First-principles data

crystal & space group & theory & result \\
\hline
orthorhombic CuMgNa$_2$H$_5$ & #36 & r2SCAN + SOC & valence spin splitting 75 meV; conduction spin splitting 9 meV \\
triclinic C$_{16}$H$_{12}$BrMnN$_2$O$_3$S & #2 & r2SCAN + SOC & valence spin splitting 0.00 meV; valence spin splitting coefficient α 0.00 eV Å; conduction spin splitting 0.00 meV; conduction spin splitting coefficient α 0.00 eV Å \\
trigonal AlYTeO$_6$ & #163 & r2SCAN + SOC & valence spin splitting 0.00 meV; valence spin splitting coefficient α 0.00 eV Å; conduction spin splitting 0.00 meV; conduction spin splitting coefficient α 0.00 eV Å \\
Rb2TlAlF6 & Fm-3m & r2SCAN + SOC & valence spin splitting 0.00 meV; valence spin splitting coefficient α 0.00 eV Å; conduction spin splitting 0.00 meV; conduction spin splitting coefficient α 0.00 eV Å \\
monoclinic C$_5$H$_6$FN$_3$O$_3$ & #11 & r2SCAN + SOC & valence spin splitting 0.00 meV; valence spin splitting coefficient α 0.00 eV Å; conduction spin splitting 0.00 meV; conduction spin splitting coefficient α 0.00 eV Å \\
hexagonal YF$_3$ & #185 & r2SCAN + SOC & valence spin splitting 0.00 meV; conduction spin splitting 39 meV; conduction spin splitting coefficient α 0.05 eV Å \\
orthorhombic CaKIBr$_2$ & #63 & r2SCAN + SOC & valence spin splitting 0.00 meV; valence spin splitting coefficient α 0.00 eV Å; conduction spin splitting 0.00 meV; conduction spin splitting coefficient α 0.00 eV Å \\
C16H16N6O12 & P-1 & r2SCAN + SOC & valence spin splitting 0.00 meV; valence spin splitting coefficient α 0.00 eV Å; conduction spin splitting 0.00 meV; conduction spin splitting coefficient α 0.00 eV Å \\
GaSe & C2/m & r2SCAN + SOC & valence spin splitting 0.00 meV; valence spin splitting coefficient α 0.00 eV Å; conduction spin splitting 0.00 meV; conduction spin splitting coefficient α 0.00 eV Å \\
K$_{2}$ZnSn$_{2}$Se$_{6}$ & P4/ncc, tetragonal & r2SCAN + SOC & valence spin splitting 0.00 meV; valence spin splitting coefficient α 0.00 eV Å; conduction spin splitting 0.00 meV; conduction spin splitting coefficient α 0.00 eV Å \\
tetragonal Zn$_2$TlLiO$_4$ & #121 & r2SCAN + SOC & valence spin splitting 0.00 meV; conduction spin splitting 0.00 meV; conduction spin splitting coefficient α 0.05 eV Å \\
C14H15BrN2O4 & P21 & r2SCAN + SOC & valence spin splitting 0.00 meV; conduction spin splitting 1 meV \\
triclinic BiTe$_2$Br$_4$ & #2 & r2SCAN + SOC & valence spin splitting 0.00 meV; valence spin splitting coefficient α 0.00 eV Å; conduction spin splitting 0.00 meV; conduction spin splitting coefficient α 0.00 eV Å \\
C13H15FN2O2 & C2/c & r2SCAN + SOC & valence spin splitting 0.00 meV; valence spin splitting coefficient α 0.00 eV Å; conduction spin splitting 0.00 meV; conduction spin splitting coefficient α 0.00 eV Å \\
triclinic C$_8$H$_{10}$Br$_2$Cl$_4$N$_6$O$_2$Pd & #2 & r2SCAN + SOC & valence spin splitting 0.00 meV; valence spin splitting coefficient α 0.00 eV Å; conduction spin splitting 0.00 meV; conduction spin splitting coefficient α 0.00 eV Å \\
Sr3In(BO3)3 & R-3 & r2SCAN + SOC & valence spin splitting 0.00 meV; valence spin splitting coefficient α 0.00 eV Å; conduction spin splitting 0.00 meV; conduction spin splitting coefficient α 0.00 eV Å \\
BaCdGeS4 & Fdd2 & r2SCAN + SOC & valence spin splitting 0.00 meV; conduction spin splitting 0.00 meV \\
monoclinic BaB$_2$Se$_4$ & #9 & r2SCAN + SOC & valence spin splitting 19 meV; valence spin splitting coefficient α 0.21 eV Å; conduction spin splitting 9 meV \\
tetragonal Zn$_2$Sr$_3$O$_4$Cl$_2$ & #139 & r2SCAN + SOC & valence spin splitting 0.00 meV; valence spin splitting coefficient α 0.00 eV Å; conduction spin splitting 0.00 meV; conduction spin splitting coefficient α 0.00 eV Å \\
Li2SrSnO4 & I-42m & r2SCAN + SOC & valence spin splitting 0.00 meV; conduction spin splitting 0.00 meV \\
monoclinic U$_2$LaNa$_3$N$_6$ & #12 & r2SCAN + SOC & valence spin splitting 0.00 meV; valence spin splitting coefficient α 0.00 eV Å; conduction spin splitting 0.00 meV; conduction spin splitting coefficient α 0.00 eV Å \\
BaSnF4 & Cmcm & r2SCAN + SOC & valence spin splitting 0.00 meV; valence spin splitting coefficient α 0.00 eV Å; conduction spin splitting 0.00 meV; conduction spin splitting coefficient α 0.00 eV Å \\
delafossite AgRhO2 & R-3m & r2SCAN + SOC & valence spin splitting 0.00 meV; valence spin splitting coefficient α 0.00 eV Å; conduction spin splitting 0.00 meV; conduction spin splitting coefficient α 0.00 eV Å \\
trigonal GeAs$_4$Te$_7$ & #164 & r2SCAN + SOC & valence spin splitting 0.00 meV; valence spin splitting coefficient α 0.00 eV Å; conduction spin splitting 0.00 meV; conduction spin splitting coefficient α 0.00 eV Å \\
monoclinic V$_2$AgO$_6$H & #15 & r2SCAN + SOC & valence spin splitting 0.00 meV; valence spin splitting coefficient α 0.00 eV Å; conduction spin splitting 0.00 meV; conduction spin splitting coefficient α 0.00 eV Å \\
orthorhombic In$_2$BaTe$_2$Se$_2$ & #66 & r2SCAN + SOC & valence spin splitting 0.00 meV; valence spin splitting coefficient α 0.00 eV Å; conduction spin splitting 0.00 meV; conduction spin splitting coefficient α 0.00 eV Å \\
orthorhombic Y$_2$CaF$_8$ & #42 & r2SCAN + SOC & valence spin splitting 9 meV; conduction spin splitting 0.00 meV \\
monoclinic SiICl$_2$ & #12 & r2SCAN + SOC & valence spin splitting 0.00 meV; valence spin splitting coefficient α 0.00 eV Å; conduction spin splitting 0.00 meV; conduction spin splitting coefficient α 0.00 eV Å \\
triclinic C$_{20}$H$_{22}$Mo$_2$N$_2$O$_8$ & #2 & r2SCAN + SOC & valence spin splitting 0.00 meV; valence spin splitting coefficient α 0.00 eV Å; conduction spin splitting 0.00 meV; conduction spin splitting coefficient α 0.00 eV Å \\
orthorhombic Li$_3$PS$_4$ & #31 & r2SCAN + SOC & valence spin splitting 0.00 meV; conduction spin splitting 0.00 meV \\
monoclinic ScBi$_3$Se$_6$ & #11 & r2SCAN + SOC & valence spin splitting 0.00 meV; valence spin splitting coefficient α 0.00 eV Å; conduction spin splitting 0.00 meV; conduction spin splitting coefficient α 0.00 eV Å \\
orthorhombic CuK$_3$H$_4$ & #59 & r2SCAN + SOC & valence spin splitting 0.00 meV; valence spin splitting coefficient α 0.00 eV Å; conduction spin splitting 0.00 meV; conduction spin splitting coefficient α 0.00 eV Å \\